Computed values

compound; symmetry; system; theory; remark; result
Ni8PtAs2; Cm; -; r2SCAN; -; "n(As 4p) per atom summed over filled states 3.7; E_F-referenced center of mass of the occupied As 4p partial DOS -5.56 eV"
hexagonal CaAgSb; P63mc; -; r2SCAN and r2SCAN+rVV10; -; total (electronic + ionic) dielectric constant 19.9
orthorhombic Pr4O4Se3; Amm2; -; r2SCAN; without LO-TO splitting; highest-frequency Γ mode without LO–TO splitting 499 cm^-1
cubic BaSrZrSnO6; F-43m; conduction electrons; HSE06+SOC; -; "thermoelectric power at 900 K and a carrier density of 1e+18 cm⁻³ -686 μV/K; thermoelectric power at 900 K and a carrier density of 1e+19 cm⁻³ -490 μV/K; thermoelectric power at 900 K and a carrier density of 1e+20 cm⁻³ -310 μV/K; thermoelectric power at 900 K and a carrier density of 1e+21 cm⁻³ -171 μV/K"